DFT results

- 3R-LaCuO₂: TASK computed band gap 3.26 eV
- rhombohedral CdGa₄P₄Se (R3m), +3.6% shear strain between [1-100] and [11-20]: r2SCAN meta-GGA computed band gap 1.51 eV
- Ba5P4 (Cmce), +3% biaxial strain in the (001) plane, other dimensions held: DD-r2SCANH computed band gap 1.84 eV
- orthorhombic InSn₃Sb (Imma): r2SCAN+rVV10 computed band gap 0.00 eV